[DFT (r2SCAN)] orthorhombic Ga2S3 (space group Imm2), evaluated at temperature T = 600 K: median mean free path of heat-carrying phonons = 38 nm, median group speed of heat-conducting phonon modes = 2.5 km s⁻¹, median relaxation time τ of the heat carriers = 14 ps
[AM05] rhombohedral RbTlPb2Cl6 (space group R3): mean atomic volume = 34.2 Å^3/atom
[DFT (r2SCAN)] monoclinic Ag3IrF7 (space group Cm): energy above the ground-state hull = 17 meV per atom, crystal binding energy relative to isolated atoms = 3.40 eV/atom, ρ = 6.76 g cm⁻³, formation energy with SOC = -1.427 eV/atom
[DFT (r2SCAN)] triclinic C17H12FNO (space group P-1): band gap E_g neglecting spin-orbit coupling (r2SCAN) = 2.87 eV